Calculated properties

Calculations on cubic BiPtS [P213] with r2SCAN yield a magnetic moment per atom of 0.0 Bohr magnetons per atom.
Calculations on an I_Se center in monoclinic Sn2P2Se6 [P21/c] (site 4e at 0.1 0.19 0.94, in the growth that favours it most) with r2SCAN+rVV10 with HSE06 band edges yield an E_f(q = +1, EF = E_VBM) of 0.72 eV and an E_f(q = -1, EF = E_VBM) of 2.88 eV.
Calculations on CuGaTeS [I212121] with r2SCAN yield an ωLO,max of 321 1/cm.
With MACE-MPA-0 (machine-learned potential), we obtain for orthorhombic Nb3Mo [Cmcm] a softest optical mode frequency at q = 0 (negative if unstable) of 156.0 1/cm.
With r2SCAN+rVV10, we obtain for the 189Os Mössbauer spectrum of Rb2OsO2Cl4 [I4/mmm] an Os isomer shift relative to a ¹⁸⁹Ir source of -0.49 mm/s.
With r2SCAN, we obtain for monoclinic La2Au2Zn3 [C2/m] a real permittivity ε′ at 633 nm of -10 and an imaginary part of the dielectric constant at a wavelength of 633 nm of 15.
Calculations on tetragonal CdAu2F8 [P4/mcc] (at 300 K) with r2SCAN yield an a-axis lattice thermal conductivity of a single 100 nm grain of 1.1 W/mK, a κL along b in a single 100 nm grain of 1.1 W/mK and a c-axis lattice thermal conductivity of a single 100 nm grain of 1.5 W/mK.
With r2SCAN, we obtain for monoclinic Sc2Rh2GaAl3 [Cm] an unscreened Drude plasma energy of 4.54 eV, a lowest bare plasma energy over all polarisations of 4.35 eV, a lowest plasmon frequency of 15.62 eV, a LSPR quality factor −ε′/ε″ (λ = 633 nm) of 0.23, a solar absorptance αs (opaque) of 40 % and a visible light transmittance of a 10 nm film of 31 %.
Calculations on Cl [Cmce] (at 1.5 GPa) with G0W0+BSE yield an EB of the lowest-lying direct exciton of 2.538 eV, a lowest optically allowed excitonic transition energy of 5.575 eV and a refractive index at 589 nm including excitonic effects of 1.801.
Calculations on trigonal Sr3NbFe2Se9 [P-3m1] with OFR2 yield a near-Fermi-level density of states (DOS, window half-width ≈ 0.4 eV) of 0.658 states/eV per atom, a spin polarisation in the vicinity of the Fermi level of -32.66 % and a highest spin moment of any atom of 2.855 μB.
With r2SCAN, we obtain for rhombohedral ZnAlPS [R3m] an enthalpy of formation of -0.9 eV atom⁻¹.
With r2SCAN+rVV10, we obtain for tetragonal RbNaPa2S5 [I4/mcm] a magnetic moment per atom of 0.2 Bohr magnetons per atom.
With r2SCAN, we obtain for rhombohedral InAl6N7 [R3m] a softest optical mode frequency at q = 0 (negative if unstable) of 69.13 1/cm, an average ε∞ of 4.655 and a directionally averaged long-wavelength refractive index of 2.158.
With r2SCAN, we obtain for the (V_Si–B_Ge) defect complex in zinc blende Si0.5Ge0.5 (an ordered alloy) (remark: at or just beyond a band edge in HSE06) a (-2/-3) CTL above the VBM of 0.91 eV.
With r2SCAN with spin–orbit coupling, we obtain for negative charge carriers (e⁻) in trigonal Ba3Ga2Ge4O14 [P321] a Seebeck coefficient S at T = 900 K and doping concentration 1e+18 cm⁻³ of -512 μV K⁻¹, a Seebeck coefficient S at T = 900 K and doping concentration 1e+19 cm⁻³ of -317 μV K⁻¹ and a Seebeck coefficient S at T = 900 K and doping concentration 1e+20 cm⁻³ of -140 μV K⁻¹.
Calculations on hexagonal GdPdTl [P-62m] with r2SCAN yield a L* value of 76, a colour parameter a* of 4, a CIELAB b* of 1 and a chroma (C*ab) of 4.
With r2SCAN+rVV10, we obtain for tetragonal Cs2PtI4Br2 [I4/mmm] an electron mass m* in the basal (ab) plane of 0.34 m_e and an electron mass parallel to the c-axis of 0.74 m_e.
Calculations on LaCePt2Sb2 [P3m1] with r2SCAN+rVV10 yield a Ce spin moment magnitude (with SOC) of 0.97 μB and a total spin moment M_spin with spin–orbit coupling (SOC) of 1.03 μB per formula unit.
With r2SCAN+rVV10, we obtain for GeBi2Sb2S7 [P3m1] (remark: doubtful) a hole eff. mass (directional harmonic avg.) of 0.739 m_e.
With PBEsol+D3, we obtain for monoclinic C16F8I2 [P21/c] a hole eff. mass (directional harmonic avg.) of 5.849 m_e.
With DD-RSH-CAM, we obtain for monoclinic C6H11Cl3O2 [P21/c] (at 1 GPa) a theoretical minimum vertical band gap of 9.915 eV.
With r2SCAN, we obtain for tetragonal MgFeNi2C [P4/mmm] a density ρ of 6.28 g/cm^3.
Calculations on cubic YZrMo4 [F-43m] with r2SCAN yield an unscreened Drude plasma energy of 5.01 eV, a lowest plasmon frequency of 10.20 eV, a LSPR quality factor −ε′/ε″ (λ = 633 nm) of 0.11, a solar absorptance αs (opaque) of 33 %, a visible light transmittance of a 10 nm film of 11 % and a mean interband ε″ (800–2500 nm) of 48.
Calculations on hexagonal Fe3Sb [P63/mmc] with r2SCAN yield a max. atomic moment of 2.78 μB, a spontaneous magnetization of 1.65 T, a magnitude of the spin polarisation P at the Fermi energy of 34 % and an energy by which FM order is favored over the best competing order of 45 meV per magnetic atom.